MnCu3 [P63/mmc] / DFT-r2SCAN / total spin moment per formula unit: 0.00 μB
V(PO4)Cl [C2/c] / r2SCAN+U / total spin moment per formula unit: 0.00 μB
Sc2Pd3Ag3 [Pmmm] / DFT-r2SCAN / magnetic moment: 0.00 μB/formula unit
Cd3LiCsTe4 [C222, orthorhombic] / r2SCAN+rVV10 / magnetic moment: 0.00 μB per formula unit
Ti2FeSi2 [P4/mbm, tetragonal] / WC (remark: other calculations of this phase find no net moment) / net magnetisation per formula unit: 0.77 μB
P2-type sodium cobalt oxide / r2SCAN+U / total magnetic moment: 0.00 μB per formula unit
SmAcBe2O5 [Cc] / DFT-r2SCAN (remark: 4f moments left out) / magnetic moment: 0.00 μB per formula unit
NbNi2Rh6 [C2/m] / DFT-r2SCAN / total magnetic moment per formula unit: 1.95 μB
GaCo2Ru [Fm-3m, cubic] / TPSS / magnetic moment per formula unit: 4.38 μB
SmScIr4 [F-43m] / revPBE (remark: another spin order may be lower) / net magnetic moment: 5.41 μB/formula unit
Nb3Bi7Ba10O30 [P-1, triclinic] / r2SCAN+rVV10 / magnetic moment: 0.00 μB per formula unit
AlLi7Ge2P6 [P1, triclinic] / r2SCANh / net magnetic moment: 0.00 μB/formula unit